Computed values

formula; symmetry; theory; result
L12 Pd3Pt; Pm-3m; rev-vdW-DF2; "unit cell volume 59.99 Å³; number of atoms in the cell 4"
SrYGaTe4; C2/m; r2SCAN; "unit cell volume (28 atoms) 1010 Å³; volume per atom 36.08 Å³"
Li3Cu5; P3m1; PBEsol; "cell volume V 97.31 Å³; number of atoms in the cell 8; volume per atom 12.16 Å³"
lithium orthoniobate (Li3NbO4); I-42m; r2SCAN; "unit cell volume 180.7 Å³; number of atoms in the cell 16"
WRu3; P63/mmc; r2SCAN; "unit cell volume 112.4 Å³; number of atoms in the cell 8"
RuIn3; P42/mnm; PBEsol; "unit cell volume 352.5 Å³; number of formula units Z 4"
Mn3O4; I41/amd; LAK; "unit-cell volume (Z = 4) 322.3 Å³; volume per atom 11.51 Å³"
AgO4I; I-42m; r²SCAN+rVV10; unit cell volume (Z = 2) 182.5 Å³
Ba4Pt4ZnCd3; Imm2; BEEF-vdW; "volume of the unit cell 705.4 Å³; number of formula units Z 2"
Ba3CaTi4O12; Im-3m; PBE; "cell volume V 509.2 Å³; number of formula units Z 2; volume per atom 12.73 Å³"
Ba2GeSe; C2/m; r2SCAN; "conventional cell volume 590.7 Å³; number of formula units Z 4"
TiPtAl2; P4/mmm; PBEsol; "cell volume V 60.18 Å³; number of atoms in the cell 4"